Calculated properties

Formula; Space group; Case; Theory; Remark; Result
CaLa6Co2; Immm; -; DFT (r2SCAN); -; "minimum La–Co interatomic distance 2.39 Å; minimum Ca–Co interatomic distance 3.07 Å; minimum Ca–La interatomic distance 3.34 Å"
DyPt2In; P6_3/mmc; -; DFT (r2SCAN); -; "elastic constant C11 198 GPa; elastic constant C12 134 GPa; elastic constant C13 98.6 GPa; elastic constant C33 183 GPa; elastic constant C44 46.4 GPa"
AgMoO2(PO4); P2_1/c; niobium substitutional on molybdenum (Nb(Mo)), site 4e at 0.38 0.6 0.13; r2SCAN with HSE06 band edges; -; "zero-phonon line (ZPL) for electron capture at q = 0 2.15 eV; reorganization energy for electron capture by the q = 0 defect 0.83 eV; average phonon energy ⟨ħω⟩ for electron trapping at a defect of charge 0 62 meV; classical ΔEb for nonradiative electron capture at charge 0 0.52 eV; PL band maximum ħω_max for radiative capture of a CBM electron in charge state 0 1.32 eV; FWHM at room temperature of the luminescence from electron capture by a centre of charge 0 0.59 eV"
fcc La; Fm-3m; -; DFT (r2SCAN); -; "reflection dip wavelength λ_dip 650 nm; reflectance at the dip 67 %"
SbO(AsO4); P2_12_12_1; (011) surface, O-terminated, with O, As and O beneath; DFT (r2SCAN); -; change in distance of the outermost O atoms from the slab midplane on relaxation -0.12 Å
Na3Sb3O6(AsO4)2; P2_1/c; -; DFT (r2SCAN); -; "Vzz(As) -9.20 ×10²¹ V/m²; arsenic electric field gradient (EFG) asymmetry parameter 0.17; abs(CQ) for As 69.2 MHz; highest NQR transition frequency for As 34.7 MHz"
RuRhPtAl3 (010); Amm2; 6.2 Å film; DFT-PBEsol; -; near-Fermi-level density of states (DOS, window half-width ≈ 0.2 eV) 0.507 states/eV per atom
NaTl3Cu4Te2O12; C2/m; -; DFT (r2SCAN); without LO-TO splitting; highest Γ-point phonon frequency 696 cm^-1
Sr7Ru4O19 (010); C2/m; terminated by a half-occupied layer of O, with Sr7Ru4O7, 12 O and Sr7Ru4O7 beneath; DFT (r2SCAN); -; scalar surface stress ½ Tr f (positive if tensile) -0.7 N/m
BaZnAsF; P4/nmm; (101) surface, ending in Ba over ZnF, from the bulk band edges; hybrid DFT (HSE06); -; surface ionization potential (IP) 2.6 eV
Zr4AuCu; I422; -; MACE-MPA-0 (machine-learned potential); -; lowest q = 0 optical phonon frequency ν_opt (minus sign if imaginary) 78.85 cm^-1
Sc2ZrNi9; P63/mmc; -; DFT (r2SCAN); -; "mean Sc Bader volume 10.4 Å³; mean Zr Bader volume 14.0 Å³; mean Ni Bader volume 13.3 Å³"
Ba5Ta4O15; P-3m1; interstitial O; r2SCAN with HSE06 band edges; -; FWHM at room temperature of the luminescence from electron capture by a centre of charge +1 0.77 eV
YSc2; C2/m; -; DFT (r2SCAN); -; highest magnon speed 27 km s⁻¹
LaYPt4Ge4; P4mm; -; DFT (r2SCAN); -; crystallographic density Dx 11.4 g cm⁻³
zircon-type HfSiO4; -; ruthenium hopping between interstitial positions, q = +2; hybrid DFT (HSE06); "At the highest saddle the closed shell isn't the lowest electronic state; If the spin changes on the way, to 2 unpaired electrons, the barrier in r2SCAN could be as low as 1.84 eV; If the spin changes on the way, to 2 unpaired electrons, the barrier in HSE06 could be as low as 1.96 eV"; migration energy along [0 0 1] 2.17 eV